Simulation summary

According to PET-OMat-S (machine-learned potential), CaCu3Si (space group I4mm) has a GH of 21.20 GPa, an aggregate Young's modulus Y (VRH) of 58.63 GPa, an elastic stiffness c11 of 143.1 GPa, an elastic stiffness c12 of 24.81 GPa, an elastic stiffness c13 of 79.55 GPa and an elastic stiffness c33 of 97.03 GPa.
At the DFT (PBEsol) level, rhombohedral ZnBaGe2O6 (space group No. 148) shows a GH of 46.88 GPa, an aggregate Young's modulus Y (VRH) of 122.8 GPa, an elastic stiffness c11 of 243.4 GPa, an elastic stiffness c12 of 86.93 GPa and an elastic stiffness c13 of 34.18 GPa.
According to MACE-MPA-0+D3(BJ) (machine-learned potential), tetragonal CdLiCsS2 (space group No. 119) has a GH of 15.02 GPa, an aggregate Young's modulus Y (VRH) of 37.17 GPa, an elastic stiffness c11 of 52.58 GPa, an elastic stiffness c12 of 11.31 GPa, an elastic stiffness c13 of 13.28 GPa and an elastic stiffness c33 of 34.36 GPa.
According to DFT (PBEsol), Sr3PtO4 (space group I4/mmm) has a GH of 39.49 GPa, an aggregate Young's modulus Y (VRH) of 105.2 GPa, an elastic stiffness c11 of 267.6 GPa, an elastic stiffness c12 of 137.2 GPa and an elastic stiffness c13 of 21.13 GPa.
According to rVV10, Cu3Ga3S3Te2Se (space group P31m) has a GH of 14.43 GPa, an aggregate Young's modulus Y (VRH) of 37.42 GPa, an elastic stiffness c11 of 86.64 GPa, an elastic stiffness c12 of 32.83 GPa, an elastic stiffness c13 of 12.13 GPa and an elastic stiffness c33 of 31.64 GPa.
According to PET-OMat-S (machine-learned potential), hexagonal InY2N (space group No. 194) has a GH of 51.00 GPa, an aggregate Young's modulus Y (VRH) of 126.5 GPa, an elastic stiffness c11 of 154.4 GPa, an elastic stiffness c12 of 43.52 GPa, an elastic stiffness c13 of 45.64 GPa and an elastic stiffness c33 of 151.9 GPa.
At the PET-OMAD-S (machine-learned potential) level, Cr3Si-type Nb3Sb shows a GH of 82.95 GPa, an aggregate Young's modulus Y (VRH) of 213.3 GPa, an elastic stiffness c11 of 301.2 GPa, an elastic stiffness c12 of 98.17 GPa, an elastic stiffness c44 of 72.45 GPa and a Hill-averaged Poisson ratio of 0.286.
According to PET-OMAD-S+D3(BJ) (machine-learned potential), CaAg2S2 (space group P-3m1) has a GH of 30.84 GPa, an aggregate Young's modulus Y (VRH) of 81.61 GPa, an elastic stiffness c11 of 123.3 GPa, an elastic stiffness c12 of 64.21 GPa, an elastic stiffness c13 of 54.83 GPa and an elastic stiffness c33 of 102.6 GPa.
According to SevenNet-l3i5 (machine-learned potential), ZrNbF6 (space group Fm-3m) has a GH of 24.29 GPa, an aggregate Young's modulus Y (VRH) of 66.59 GPa, an elastic stiffness c11 of 216.8 GPa, an elastic stiffness c12 of 20.25 GPa, an elastic stiffness c44 of 4.18 GPa and a Hill-averaged Poisson ratio of 0.371.
According to SevenNet-l3i5 (machine-learned potential), trigonal V2HfC3 (space group No. 164) has a GH of 159.6 GPa, an aggregate Young's modulus Y (VRH) of 404.3 GPa, an elastic stiffness c11 of 508.4 GPa, an elastic stiffness c12 of 193.2 GPa, an elastic stiffness c13 of 191.5 GPa and an elastic stiffness c33 of 436.3 GPa.
According to rigid-ion Morse (force field), monoclinic SrGe4O9 (space group No. 5) has a GH of 51.70 GPa, an aggregate Young's modulus Y (VRH) of 134.2 GPa, a Hill-averaged Poisson ratio of 0.297, a longitudinal sound speed in the polycrystalline material of 6.192 km/s, a polycrystalline shear wave velocity of 3.324 km/s and an elastic-constant Debye temperature TD of 467.2 K.
According to PET-OMat-S (machine-learned potential), tetragonal Ru3MnTi2 (space group No. 123) has a GH of 91.10 GPa, an aggregate Young's modulus Y (VRH) of 236.0 GPa, an elastic stiffness c11 of 319.2 GPa, an elastic stiffness c12 of 135.7 GPa, an elastic stiffness c13 of 124.5 GPa and an elastic stiffness c33 of 319.8 GPa.
According to optB88-vdW, hexagonal BiSF (space group No. 186) (cell parameters taken from BiSeF) has a GH of 10.65 GPa, an aggregate Young's modulus Y (VRH) of 27.14 GPa, an elastic stiffness c11 of 80.41 GPa, an elastic stiffness c12 of 26.71 GPa and an elastic stiffness c13 of 17.48 GPa.
At the PET-OMat-S (machine-learned potential) level, tetragonal Bi3Cu4K (space group No. 123) shows a GH of 12.47 GPa, an aggregate Young's modulus Y (VRH) of 33.90 GPa, an elastic stiffness c11 of 50.05 GPa, an elastic stiffness c12 of 44.02 GPa, an elastic stiffness c13 of 28.45 GPa and an elastic stiffness c33 of 61.17 GPa.
At the MACE-MPA-0 (machine-learned potential) level, tetragonal FeTiBC (space group No. 129) (remark: not the ground state) shows a GH of 103.8 GPa, an aggregate Young's modulus Y (VRH) of 267.7 GPa, an elastic stiffness c11 of 296.7 GPa, an elastic stiffness c12 of 209.0 GPa, an elastic stiffness c13 of 95.15 GPa and an elastic stiffness c33 of 523.5 GPa.
According to SevenNet-l3i5+D3(BJ) (machine-learned potential), orthorhombic LiYBaSSe2 (space group No. 63) has a GH of 26.39 GPa, an aggregate Young's modulus Y (VRH) of 66.91 GPa, a Hill-averaged Poisson ratio of 0.268, a longitudinal sound speed in the polycrystalline material of 4.197 km/s, a polycrystalline shear wave velocity of 2.364 km/s and an elastic-constant Debye temperature TD of 268.5 K.
According to PET-MAD-S 1.6+D3(BJ) (machine-learned potential), orthorhombic Fr2S3 (space group No. 36) has a GH of 6.90 GPa, an aggregate Young's modulus Y (VRH) of 18.00 GPa, a highest zone-center phonon frequency of the computed cell of 475.2 1/cm, a Hill-averaged Poisson ratio of 0.304, a longitudinal sound speed in the polycrystalline material of 2.216 km/s and a polycrystalline shear wave velocity of 1.176 km/s.
At the DFT (PBEsol) level, TiNbCo4Al2 (space group Pmm2) shows a GH of 77.05 GPa, an aggregate Young's modulus Y (VRH) of 203.3 GPa, a Hill-averaged Poisson ratio of 0.320, a longitudinal sound speed in the polycrystalline material of 6.388 km/s, a polycrystalline shear wave velocity of 3.290 km/s and an elastic-constant Debye temperature TD of 472.0 K.
At the PET-OMat-S (machine-learned potential) level, VNi (space group P4/mmm) shows a GH of 86.92 GPa, an aggregate Young's modulus Y (VRH) of 226.8 GPa, an elastic stiffness c11 of 357.9 GPa, an elastic stiffness c12 of 95.63 GPa, an elastic stiffness c13 of 123.4 GPa and an elastic stiffness c33 of 339.6 GPa.
According to SevenNet-0 (machine-learned potential), rhombohedral ZrHf3N3 (space group No. 160) has a GH of 57.06 GPa, an aggregate Young's modulus Y (VRH) of 155.5 GPa, an elastic stiffness c11 of 276.0 GPa, an elastic stiffness c12 of 144.7 GPa, an elastic stiffness c13 of 149.2 GPa and an elastic stiffness c33 of 260.1 GPa.
According to PET-OMAD-S+D3(BJ) (machine-learned potential), trigonal HfLi2I6 (space group No. 162) has a GH of 13.45 GPa, an aggregate Young's modulus Y (VRH) of 32.83 GPa, an elastic stiffness c11 of 42.47 GPa, an elastic stiffness c12 of 10.17 GPa, an elastic stiffness c13 of 8.36 GPa and an elastic stiffness c33 of 38.03 GPa.
According to PET-MAD-S 1.6 (machine-learned potential), tetragonal Ti3MoC4 (space group No. 139) has a GH of 163.1 GPa, an aggregate Young's modulus Y (VRH) of 404.4 GPa, an elastic stiffness c11 of 557.8 GPa, an elastic stiffness c12 of 112.8 GPa, an elastic stiffness c13 of 111.0 GPa and an elastic stiffness c33 of 550.2 GPa.
According to PET-OMat-S (machine-learned potential), cubic IrCo3Mo12 (space group No. 202) has a GH of 92.00 GPa, an aggregate Young's modulus Y (VRH) of 246.2 GPa, a highest zone-center phonon frequency of the computed cell of 284.8 1/cm, a mixing enthalpy with respect to Pm-3n Mo3Ir and Pm-3n Mo3Co of -1.141 meV/atom, a Hill-averaged Poisson ratio of 0.338 and a longitudinal sound speed in the polycrystalline material of 5.927 km/s.
According to DFT (PBEsol), tetragonal Cu2AgPSe4 (space group No. 121) has a GH of 20.82 GPa, an aggregate Young's modulus Y (VRH) of 56.86 GPa, an elastic stiffness c11 of 92.66 GPa, an elastic stiffness c12 of 64.82 GPa, an elastic stiffness c13 of 60.61 GPa and an elastic stiffness c33 of 79.85 GPa.